Tm2CuAl (P4/mmm), (212) surface
functional: r2SCAN
surface energy: 1.39 J/m2

VFeLaCaO6 (No. 7)
functional: r2SCAN
bulk modulus: 175 GPa